Simulation summary

SrFeOsO$_6$ in P312 by SevenNet-0 (machine-learned potential) => G$_{VRH}$ 26.73 GPa, E$_{VRH}$ 72.07 GPa, maximum zone-centre vibrational frequency of the computational cell 700.4 cm⁻¹, ΔE$_{mix}$ vs. P$\bar{3}$1m SrOs$_2$O$_6$ and P$\bar{3}$1m SrFe$_2$O$_6$ -237.8 meV per atom, Poisson's ratio ν$_H$ in the Hill approximation 0.348, isotropic aggregate V$_P$ 4.526 km/s
GeBiSe$_3$ in P$\bar{3}$1m by PET-OMat-S+D3(BJ) (machine-learned potential) => G$_{VRH}$ 11.13 GPa, E$_{VRH}$ 28.88 GPa, elastic stiffness c11 62.45 GPa, elastic stiffness c12 24.39 GPa, elastic stiffness c13 11.73 GPa, elastic stiffness c33 23.67 GPa
TlGeSbBr$_6$ in P312 by PET-OMAD-S (machine-learned potential) => G$_{VRH}$ 4.96 GPa, E$_{VRH}$ 13.46 GPa, elastic stiffness c11 27.25 GPa, elastic stiffness c12 17.15 GPa, elastic stiffness c13 12.04 GPa, elastic stiffness c33 15.08 GPa
Mo3Ir4Co in Cmm2 by MACE-MPA-0 (machine-learned potential) => G$_{VRH}$ 134.5 GPa, E$_{VRH}$ 347.0 GPa, Poisson's ratio ν$_H$ in the Hill approximation 0.290, isotropic aggregate V$_P$ 5.332 km/s, polycrystalline transverse sound velocity 2.901 km/s, Debye temperature Θ$_D$ from the average sound velocity 395.2 K
Ti$_2$V$_4$MoWC$_4$ in Cm by MACE-MPA-0 (machine-learned potential) => G$_{VRH}$ 87.56 GPa, E$_{VRH}$ 233.7 GPa, Poisson's ratio ν$_H$ in the Hill approximation 0.334, isotropic aggregate V$_P$ 6.922 km/s, polycrystalline transverse sound velocity 3.453 km/s, Debye temperature Θ$_D$ from the average sound velocity 506.3 K
Ta$_6$CuAu in P4/mmm by PET-OMAD-S (machine-learned potential) => G$_{VRH}$ 47.87 GPa, E$_{VRH}$ 132.2 GPa, elastic stiffness c11 221.2 GPa, elastic stiffness c12 194.8 GPa, elastic stiffness c13 146.0 GPa, elastic stiffness c33 249.6 GPa
CaNi3Si2 in P6/mmm by SevenNet-l3i5 (machine-learned potential) => G$_{VRH}$ 66.33 GPa, E$_{VRH}$ 169.5 GPa, elastic stiffness c11 187.5 GPa, elastic stiffness c12 69.12 GPa, elastic stiffness c13 100.1 GPa, elastic stiffness c33 255.4 GPa
In$_3$P$_2$Sb in I$\bar{4}$m2 by PET-OMAD-S (machine-learned potential) => G$_{VRH}$ 23.31 GPa, E$_{VRH}$ 61.17 GPa, elastic stiffness c11 89.69 GPa, elastic stiffness c12 27.46 GPa, elastic stiffness c13 44.78 GPa, elastic stiffness c33 75.29 GPa
NbS in I4$_1$md by PET-MAD-S 1.6 (machine-learned potential) => G$_{VRH}$ 65.98 GPa, E$_{VRH}$ 175.7 GPa, E − E(NiAs-type) -2.14 meV per atom, Poisson's ratio ν$_H$ in the Hill approximation 0.331, isotropic aggregate V$_P$ 6.296 km/s, polycrystalline transverse sound velocity 3.162 km/s
SrLi$_2$Au$_2$Al$_2$ in R$\bar{3}$m, on the lattice of SrMg2Au2Al2 by PET-OMat-S (machine-learned potential) => G$_{VRH}$ 12.14 GPa, E$_{VRH}$ 30.95 GPa, elastic stiffness c11 73.31 GPa, elastic stiffness c12 38.55 GPa, elastic stiffness c13 9.77 GPa, elastic stiffness c33 15.55 GPa
PbVO$_2$H in P4/mmm by DFT-HSE06 (remark: not the ground state) => G$_{VRH}$ 80.42 GPa, E$_{VRH}$ 203.3 GPa, elastic stiffness c11 308.5 GPa, elastic stiffness c12 124.0 GPa, elastic stiffness c13 69.69 GPa, elastic stiffness c33 198.2 GPa
LaScSe2 in P4/mmm by PET-OMat-S (machine-learned potential) => G$_{VRH}$ 21.65 GPa, E$_{VRH}$ 58.70 GPa, elastic stiffness c11 98.32 GPa, elastic stiffness c12 84.93 GPa, elastic stiffness c13 20.88 GPa, elastic stiffness c33 160.5 GPa
In$_2$IBr in C2/m by DFT-PBEsol => G$_{VRH}$ 6.61 GPa, E$_{VRH}$ 17.48 GPa, Poisson's ratio ν$_H$ in the Hill approximation 0.322, isotropic aggregate V$_P$ 2.295 km/s, polycrystalline transverse sound velocity 1.177 km/s, Debye temperature Θ$_D$ from the average sound velocity 116.8 K
Ca6Pd2SbAu3 in Immm by MACE-MPA-0 (machine-learned potential) => G$_{VRH}$ 22.13 GPa, E$_{VRH}$ 57.26 GPa, maximum zone-centre vibrational frequency of the computational cell 187.6 cm⁻¹, ΔE$_{mix}$ vs. Fm$\bar{3}$m Ca$_2$PdAu and Fm$\bar{3}$m Ca$_2$SbAu 10.69 meV per atom, Poisson's ratio ν$_H$ in the Hill approximation 0.294, isotropic aggregate V$_P$ 3.378 km/s
Ca$_2$LaTaO$_6$ in C2/m by SevenNet-0 (machine-learned potential) => G$_{VRH}$ 48.13 GPa, E$_{VRH}$ 127.8 GPa, Poisson's ratio ν$_H$ in the Hill approximation 0.328, isotropic aggregate V$_P$ 5.763 km/s, polycrystalline transverse sound velocity 2.918 km/s, Debye temperature Θ$_D$ from the average sound velocity 398.7 K
InAl$_4$N$_5$ in I$\bar{4}$ by DFT-PBEsol => G$_{VRH}$ 103.1 GPa, E$_{VRH}$ 261.2 GPa, elastic stiffness c11 297.1 GPa, elastic stiffness c12 113.7 GPa, elastic stiffness c13 148.6 GPa
Ti$_2$AlAg in P4/mmm by MACE-MPA-0 (machine-learned potential) => G$_{VRH}$ 47.64 GPa, E$_{VRH}$ 125.8 GPa, elastic stiffness c11 143.8 GPa, elastic stiffness c12 97.62 GPa, elastic stiffness c13 101.6 GPa, elastic stiffness c33 161.4 GPa
MnAgTl$_2$Te$_4$ in I$\bar{4}$2m by PET-OMat-S (machine-learned potential) => G$_{VRH}$ 8.58 GPa, E$_{VRH}$ 23.43 GPa, elastic stiffness c11 38.31 GPa, elastic stiffness c12 25.01 GPa, elastic stiffness c13 25.79 GPa, elastic stiffness c33 32.82 GPa
KNaLiP in R3m by DFT-PBEsol => G$_{VRH}$ 11.91 GPa, E$_{VRH}$ 29.28 GPa, elastic stiffness c11 52.64 GPa, elastic stiffness c12 11.95 GPa, elastic stiffness c13 5.94 GPa, elastic stiffness c33 23.36 GPa
LiBiS in P21/m by vdW-DF2 => G$_{VRH}$ 12.07 GPa, E$_{VRH}$ 30.61 GPa, Poisson's ratio ν$_H$ in the Hill approximation 0.268, isotropic aggregate V$_P$ 2.760 km/s, polycrystalline transverse sound velocity 1.554 km/s, Debye temperature Θ$_D$ from the average sound velocity 170.6 K
Cd2Sb2O7 in C2/m by Hartree-Fock => G$_{VRH}$ 31.17 GPa, E$_{VRH}$ 84.62 GPa, Poisson's ratio ν$_H$ in the Hill approximation 0.357, isotropic aggregate V$_P$ 5.027 km/s, polycrystalline transverse sound velocity 2.369 km/s
Zn$_4$InHg$_3$Al$_4$ in I4mm by PET-OMAD-S (machine-learned potential) => G$_{VRH}$ 14.00 GPa, E$_{VRH}$ 39.08 GPa, maximum zone-centre vibrational frequency of the computational cell 296.4 cm⁻¹, ΔE$_{mix}$ vs. P4/nmm ZnInAl and P4/nmm ZnHgAl 3.578 meV per atom, Poisson's ratio ν$_H$ in the Hill approximation 0.396, isotropic aggregate V$_P$ 3.155 km/s
CdScSbS in R3m by DFT-PBEsol => G$_{VRH}$ 8.28 GPa, E$_{VRH}$ 23.40 GPa, elastic stiffness c11 53.76 GPa, elastic stiffness c12 33.50 GPa, elastic stiffness c13 40.10 GPa
Se in P2$_1$ by DFT (LDA) (remark: doubtful) => G$_{VRH}$ 16.84 GPa, E$_{VRH}$ 39.75 GPa, Poisson's ratio ν$_H$ in the Hill approximation 0.180, hole conductivity effective mass (directional harmonic mean) 0.390 mₑ; vs expt.: Se (amorphous): Young's modulus = 10.21 GPa (derived from measured elastic constants), Poisson's ratio = 0.331 (298 K); Se (trigonal, P3121): shear modulus = 9.2 GPa (isotropic value for single-crystal data), hole mass = 1.4 m_e (density-of-states)